Simulation summary

## indium copper oxide In<sub>3</sub>Cu<sub>5</sub>O<sub>4</sub> in C2/m
MACE-MPA-0 (machine-learned potential) results
unit-cell volume (24 atoms): 401.7 Å³
volume per atom: 16.74 Å³

## hafnium magnesium titanium arsenide HfMgTi<sub>2</sub>As<sub>2</sub> in I4mm
vdW-DF-C09 results
unit-cell volume: 209.9 Å³
number of formula units Z: 2

## BN in P-6m2
DFT-r2SCAN results
unit-cell volume: 224.2 Å³
number of atoms in the cell: 24

## cesium gold selenide CsAuSe<sub>3</sub> in C2/c
r2SCAN+rVV10 results
unit-cell volume (Z = 4): 620.6 Å³
volume per atom: 31.03 Å³

## intermetallic W<sub>2</sub>PtAl<sub>3</sub> in R-3m
vdW-DF3-opt2 results
unit-cell volume (hexagonal axes, 18 atoms): 264.3 Å³
volume per atom: 14.68 Å³

## face-centered cubic Ar
PET-OMat-S+D3(BJ) (machine-learned potential) results
unit-cell volume: 156.6 Å³
number of atoms in the cell: 4

## Hg4SSe3 in R3m
DFT-PBEsol results
unit-cell volume (hexagonal axes, 24 atoms): 670.6 Å³
volume per atom: 27.94 Å³

## GeSi<sub>2</sub> in Imm2
GFN1-xTB (tight binding) results
unit-cell volume (12 atoms): 272.9 Å³

## strontium bismuth iridium oxide Sr<sub>2</sub>BiIrO<sub>6</sub> in R-3
DFT-r2SCAN results
unit-cell volume (hexagonal axes): 429.0 Å³
number of formula units Z: 3
volume per atom: 14.30 Å³

## intermetallic Y<sub>4</sub>Hf<sub>3</sub> in I4/mmm
DFT-PBEsol results
unit-cell volume (14 atoms): 367.1 Å³

## Mn4ZnSSeTe3 in Cm
DFT-r2SCAN results
remark: not the ground state
unit-cell volume (Z = 2): 559.2 Å³

## magnesium aluminum zirconium oxide MgAl<sub>2</sub>ZrO<sub>6</sub> in P4/mmm
DFT-PBEsol results
unit-cell volume (Z = 1): 95.32 Å³

## ScAuLiAl in F-43m
MACE-MPA-0 (machine-learned potential) results
unit-cell volume (Z = 4): 268.9 Å³
volume per atom: 16.80 Å³

## sodium cadmium selenide Na<sub>2</sub>Cd<sub>3</sub>Se<sub>4</sub> in P-43m
PET-OMat-S (machine-learned potential) results
unit-cell volume: 264.7 Å³
number of atoms in the cell: 9

## Sn<sub>2</sub>SiGe in P6<sub>3</sub>mc
DFT-r2SCAN results
unit-cell volume: 223.0 Å³
number of formula units Z: 2

## Pb<sub>2</sub>ZrO<sub>2</sub>Se<sub>2</sub> in I4/mmm
DFT-r2SCAN results
unit-cell volume (14 atoms): 287.2 Å³

## intermetallic CsIn<sub>2</sub> in Imma
DFT-r2SCAN results
unit-cell volume: 439.6 Å³
number of atoms in the cell: 12

## hafnium molybdenum niobium nitride HfMoNb<sub>2</sub>N<sub>4</sub> in Pmm2
DFT-PBEsol results
unit-cell volume (8 atoms): 83.84 Å³

## intermetallic K<sub>5</sub>SnBi<sub>3</sub> in P2<sub>1</sub>/c
r2SCAN+rVV10 results
unit-cell volume: 1430 Å³
number of formula units Z: 4

## AgCo(SeO3)2 in P21/c
DFT-HSE06 results
unit-cell volume (Z = 2): 269.4 Å³

## intermetallic La<sub>2</sub>Rh<sub>3</sub>Cd in P-3m1
DFT-PBE results
unit-cell volume: 125.3 Å³
number of formula units Z: 1

## ZnIn2Se4 in P-42m
PET-OMat-S (machine-learned potential) results
unit-cell volume: 198.6 Å³
number of atoms in the cell: 7
volume per atom: 28.37 Å³

## calcium iron oxide Ca<sub>2</sub>Fe<sub>2</sub>O<sub>5</sub> in Pmn2<sub>1</sub>
r2SCAN+U results
unit-cell volume (18 atoms): 232.0 Å³

## zirconium manganese palladium phosphide Zr<sub>4</sub>MnPdP<sub>2</sub> in Pm
DFT-PBEsol results
unit-cell volume (Z = 1): 137.3 Å³